Simulation summary

Task: estimate the r²SCAN result for TaRu4NiAl2 [R-3m].
Answer: volume of the conventional unit cell (hexagonal axes) 326.6 Å³ and number of formula units Z 3

Q: What does r2SCAN+D4 give for triclinic Hg₃S₂O₇ [P1]?
A: The unit cell volume is 217.2 Å³ and the number of formula units Z is 1.